{"formula": "C13H11NS2", "sg": "P-1", "xc": "r2SCAN+rVV10", "field gradient Vzz (N) [×10²¹ V/m²]": -9.27, "field gradient's asymmetry (N)": 0.29, "quadrupole coupling size (N) [MHz]": 4.58, "highest NQR line (N) [MHz]": 3.77}
{"formula": "rhombohedral MnCaTl₂Cl₆", "sg": "R-3", "xc": "r2SCAN+U+rVV10", "field gradient Vzz (Tl) [×10²¹ V/m²]": 5.60, "field gradient's asymmetry (Tl)": 0.00, "field gradient Vzz (Ca) [×10²¹ V/m²]": 0.76, "field gradient's asymmetry (Ca)": 0.00, "quadrupole coupling size (Ca) [MHz]": 0.747, "highest NQR line (Ca) [MHz]": 0.160}
{"formula": "trigonal TiFeSbO₆", "sg": "P-31c", "xc": "r2SCAN+U", "field gradient Vzz (Sb) [×10²¹ V/m²]": 3.99, "field gradient's asymmetry (Sb)": 0.00, "quadrupole coupling size (Sb) [MHz]": 52.3, "highest NQR line (Sb) [MHz]": 15.7, "field gradient Vzz (O) [×10²¹ V/m²]": 7.79, "field gradient's asymmetry (O)": 0.93}
{"formula": "orthorhombic SnCoSb", "sg": "Pmn2₁", "xc": "r2SCAN meta-GGA", "field gradient Vzz (Co) [×10²¹ V/m²]": 7.00, "field gradient's asymmetry (Co)": 0.53, "quadrupole coupling size (Co) [MHz]": 71.1, "highest NQR line (Co) [MHz]": 14.8, "field gradient Vzz (Sn) [×10²¹ V/m²]": -20.7, "field gradient's asymmetry (Sn)": 0.21}
{"formula": "tetragonal NiCo₂Cr", "sg": "P4/mmm", "xc": "r2SCAN meta-GGA", "field gradient Vzz (Cr) [×10²¹ V/m²]": -0.19, "field gradient's asymmetry (Cr)": 0.00, "quadrupole coupling size (Cr) [MHz]": 0.677, "highest NQR line (Cr) [MHz]": 0.339, "field gradient Vzz (Co) [×10²¹ V/m²]": -1.41, "field gradient's asymmetry (Co)": 0.29}
{"formula": "hexagonal Al₂Au₃Sc", "sg": "P6₃/mmc", "xc": "r2SCAN meta-GGA", "field gradient Vzz (Sc) [×10²¹ V/m²]": -0.72, "field gradient's asymmetry (Sc)": 0.00, "quadrupole coupling size (Sc) [MHz]": 3.85, "highest NQR line (Sc) [MHz]": 0.824, "field gradient Vzz (Al) [×10²¹ V/m²]": 1.00, "field gradient's asymmetry (Al)": 0.00}
{"formula": "triclinic Co₂Ba₂Ge₂N", "sg": "P-1", "xc": "r2SCAN meta-GGA", "field gradient Vzz (N) [×10²¹ V/m²]": -2.56, "field gradient's asymmetry (N)": 0.76, "quadrupole coupling size (N) [MHz]": 1.27, "highest NQR line (N) [MHz]": 1.19}
{"formula": "triclinic W₂NbMnLi₄O₁₂", "sg": "P1", "xc": "r2SCAN+U", "field gradient Vzz (Mn) [×10²¹ V/m²]": -5.16, "field gradient's asymmetry (Mn)": 0.13, "quadrupole coupling size (Mn) [MHz]": 41.2, "highest NQR line (Mn) [MHz]": 12.3, "field gradient Vzz (Nb) [×10²¹ V/m²]": 5.21, "field gradient's asymmetry (Nb)": 0.61}
{"formula": "triclinic C₂₄H₂₄I₂S₂Si₂", "sg": "P-1", "xc": "r2SCAN+rVV10", "field gradient Vzz (Si) [×10²¹ V/m²]": 2.85, "field gradient's asymmetry (Si)": 0.10, "field gradient Vzz (S) [×10²¹ V/m²]": 18.4, "field gradient's asymmetry (S)": 0.88, "quadrupole coupling size (S) [MHz]": 31.0, "highest NQR line (S) [MHz]": 17.4}
{"formula": "orthorhombic RuYSb", "sg": "Pnma", "xc": "r2SCAN meta-GGA", "field gradient Vzz (Sb) [×10²¹ V/m²]": 5.57, "field gradient's asymmetry (Sb)": 0.27, "quadrupole coupling size (Sb) [MHz]": 73.2, "highest NQR line (Sb) [MHz]": 21.6}
{"formula": "hexagonal Cs₃As", "sg": "P6₃cm", "xc": "r2SCAN+rVV10", "field gradient Vzz (As) [×10²¹ V/m²]": -1.66, "field gradient's asymmetry (As)": 0.67, "quadrupole coupling size (As) [MHz]": 12.5, "highest NQR line (As) [MHz]": 6.68}
{"formula": "orthorhombic NpPtKS₃", "sg": "Cmcm", "xc": "r2SCAN meta-GGA", "field gradient Vzz (K) [×10²¹ V/m²]": 0.78, "field gradient's asymmetry (K)": 0.21, "quadrupole coupling size (K) [MHz]": 1.14, "highest NQR line (K) [MHz]": 0.574}
{"formula": "monoclinic Au₂Pd₅Fe₂", "sg": "C2/m", "xc": "r2SCAN meta-GGA", "field gradient Vzz (Fe) [×10²¹ V/m²]": 0.79, "field gradient's asymmetry (Fe)": 0.44}
{"formula": "Ca2La2Zn3", "sg": "R-3m", "xc": "r2SCAN meta-GGA", "field gradient Vzz (Ca) [×10²¹ V/m²]": -2.01, "field gradient's asymmetry (Ca)": 0.00, "quadrupole coupling size (Ca) [MHz]": 1.98, "highest NQR line (Ca) [MHz]": 0.424, "field gradient Vzz (La) [×10²¹ V/m²]": 5.61, "field gradient's asymmetry (La)": 0.00}
{"formula": "rhombohedral CaBa₄Po₅", "sg": "R-3m", "xc": "r2SCAN+rVV10", "field gradient Vzz (Ca) [×10²¹ V/m²]": 0.56, "field gradient's asymmetry (Ca)": 0.00, "quadrupole coupling size (Ca) [MHz]": 0.552, "highest NQR line (Ca) [MHz]": 0.118}
{"formula": "La11Mn3C18", "sg": "R-3", "xc": "r2SCAN meta-GGA", "field gradient Vzz (Mn) [×10²¹ V/m²]": 8.19, "field gradient's asymmetry (Mn)": 0.36, "quadrupole coupling size (Mn) [MHz]": 65.4, "highest NQR line (Mn) [MHz]": 19.1}